First-principles data

With rev-vdW-DF2, we obtain for a 2D sheet of CdTeMoO$_{6}$ [P-42$_{1}$m] (2-layer) a calculated electronic band gap of 3.04 eV. When bulk CdTeMoO6 (tetragonal, P-421m) is measured, the band gap is 3.59 eV.
With DFT-PBE, we obtain for the (10-10) surface of wurtzite CuCl [P63mc] (13.3 Å film) a calculated electronic band gap of 1.13 eV. As measured, bulk CuCl (F-43m) has a band gap of 3.4 eV (direct).
Calculations on KCaAs [F-43m] with hybrid DFT (HSE06) yield an average volume per atom of 33.1 Å3/atom.
With DD-r²SCANH with spin-orbit coupling, we obtain for Au2S [Pbcm] a calculated electronic band gap of 2.12 eV.
With DFT (r2SCAN), we obtain for a neutral Ni vacancy in ScNi2Si2 [I4/mmm] a net magnetic moment of the vacancy supercell relative to the pristine supercell of 0.00 μ_B.
Calculations on BeGeN$_{2}$ [Pna2$_{1}$] with DFT (r2SCAN) yield a formation energy of -0.73 eV/atom.
With optB86b-vdW, we obtain for ZnTe [F-43m] a calculated electronic band gap of 1.11 eV. In experiments on it, the band gap is 2.26 eV (bulk).
With PET-OMat-S (machine-learned potential), we obtain for Pd2AgSn [P-6m2] a formation energy of -0.20 eV/atom.
With DFT (r2SCAN), we obtain for Ta$_{5}$Ge$_{3}$ [I4/mcm] a magnetic moment of 0.00 Bohr magnetons per atom.
Calculations on ordered GaP$_{0.25}$As$_{0.75}$ [R3m] with PBE+D3(BJ) (remark: doubtful: it includes the strain energy of another functional's geometry) yield a formation energy of -0.32 eV/atom.
Calculations on KSrBiF6 [P-6] with hybrid DFT (HSE06) yield a magnetic moment of 0.00 Bohr magnetons per atom.
With HSE06 with spin-orbit coupling, we obtain for MgAuP [F-43m] a HSE06+SOC band gap of 0.00 eV, a signed inversion gap at the HSE06 level (positive if normal, negative if inverted) of -1.80 eV and a topological energy gap from the HSE06 hybrid functional of 0.00 eV.
Calculations on Rb$_{2}$Cr$_{2}$O$_{7}$ [C2/c] with r²SCAN+rVV10 yield a density of 3.44 g cm⁻³, an E$_{compound}$ − E$_{competing}$ phases of -28 meV per atom and a crystal binding energy relative to isolated atoms of 4.71 eV/atom. In the lab, Rb2Cr2O7 (triclinic, P-1) shows a density of 3.12 g/cm³ (single crystal, directly measured density, not X-ray).
Calculations on NaAlTiO4 [P-6] with DFT (r2SCAN) yield an average volume per atom of 9.8 Å3/atom.
With RPBE, we obtain for a PtB(0001) slab [P-3m1] a C adsorption energy (RPBE) of 3.54 eV, a CH$_{3}$ adsorption energy (RPBE) of 0.31 eV and a RPBE adsorption energy of C relative to that of CH$_{3}$ of 3.23 eV.
With DFT (r2SCAN), we obtain for Sr$_{3}$CaSnO$_{6}$ [R-3c] an average volume per atom of 14.9 Å3/atom.